Computed values

orthorhombic HfMoAl intermetallic [#38], (100) face | r2SCAN (remark: on the MoAl2 side of (100), next to Mo) | r2SCAN activation energy for dissociation of adsorbed CH₄ 0.78 eV | kinetic barrier to dissociative adsorption of CH₄ gas with the r2SCAN meta-GGA 0.639 eV | r²SCAN transition state energy for dissociative chemisorption of CH₄ 0.64 eV